Simulation summary

DFT (r2SCAN) gives orthorhombic Hf2TiPd3 (Cmmm, #65) a bulk modulus of 148 GPa.
DFT (r2SCAN) predicts that YZr2N3 (I4/mmm) has a superconducting gap of 1.3 meV, a gap spread of 38 %, a London penetration depth of 41 nm, a coherence length of 85 nm, a Sommerfeld coefficient with phonon enhancement of 6.0 mJ/(K² mol of formula units) and a states of both spins at Fermi level of 0.25 per eV per atom.
DFT (r2SCAN) predicts that La2CuTiS5 (Cmc21) (at 300 K) has a frequency below which heat is carried in 100 nm grains (50%) of 56 cm-1 and a frequency below which heat is carried in 100 nm grains (90%) of 132 cm-1.
hybrid DFT (HSE06) gives tetragonal CaMg2Zn3 (P4/mmm, #123) a calculated band gap of 0.00 eV.
DFT-LDA predicts that trigonal Tl2Ga2S3Te (P3m1, #156) (pressure: 1.5 GPa) has a volume of 24.4 Å³ per atom.
DFT (r2SCAN) predicts that La2PdAl7 (P-4m2) has a states at the Fermi level per eV per atom of its element (La 5d) of 0.54, a states at the Fermi level per eV per atom of its element (La 4f) of 0.081, a states at the Fermi level per eV per atom of its element (Pd 4d) of 0.17 and a states at the Fermi level per eV per atom of its element (Al 3p) of 0.21.
DFT (PBEsol) predicts that trigonal Na2PtC6N6 (P-31m, #162) has a density of 2.573 g/cm³, a mean distance to the nearest neighbour of 1.403 Å, a lattice constant a of 6.616 Å, a lattice constant c of 6.761 Å and a mean distance from the Na site to its 6 nearest neighbours of 2.524 Å.
hybrid DFT (HSE06) gives monoclinic AgAl2Te3I (Cm, #8) (remark: doubtful) a hole mass (harmonic mean over directions) of 0.619 m_e.
r2SCAN+U gives rhombohedral Sr2CoReO6 (R-3, #148) a magnetic moment of 0.20 μB per atom.
r2SCAN+rVV10 predicts that triclinic KUI2Br8 (P-1, #2) has an other spins edge below the valence band top of 0.01 eV and an other spins edge above the conduction band bottom of 0.35 eV.
DFT (r2SCAN) gives hexagonal MoMnP2 (P63/mmc, #194) an elastic constant (C11) of 241 GPa, an elastic constant (C12) of 54.4 GPa, an elastic constant (C13) of 115 GPa, an elastic constant (C33) of 325 GPa and an elastic constant (C44) of 166 GPa.
DFT (r2SCAN) predicts that tetragonal Y2Ru5SiB2 (P4/mbm, #127) has a reflectance (450 nm) of 41 %, a reflectance (550 nm) of 40 %, a reflectance (633 nm) of 43 % and a reflectance (650 nm) of 44 %.
r2SCAN+rVV10 gives orthorhombic LuSeI (Pmmn, #59) an elastic constant (C44) of 12.8 GPa, an elastic constant (C55) of 13.7 GPa and an elastic constant (C66) of 23.1 GPa.
HSE06, on the structure from r2SCAN+D4 gives alpha-GeSe (Pnma, #62) an electronic permittivity in HSE06 of 11.77.
HISS gives the (11-20) facet of rhombohedral K2Na2HgAs2 (R-3m, #166) (10.6-Å-thick slab) a surface electron affinity of 2.22 eV.
HSEsol gives monoclinic BiAlO3 (Cm, #8) a calculated smallest direct gap of 3.753 eV.